Computed values

When Ga$_{20}$In$_{16}$N$_{36}$:Sr (thickness 400 nm, background doping 3e16 cm⁻³) is calculated with VASP (PBE+U), the trap level above the valence band edge is 0.7507 eV, the V$_{oc}$ is 1.28 V and the solar-to-electric conversion efficiency is 9.46 %.
We ran HSE06 with charge correction, band edges from PBE+U corrected to HSE06 on the Hg impurity in 1000-nm-thick Ga$_{17}$In$_{19}$N$_{36}$ with a doping density of 1 × 10¹⁸ cm⁻³ and found that its trap level above the valence band edge is 0.7422 eV.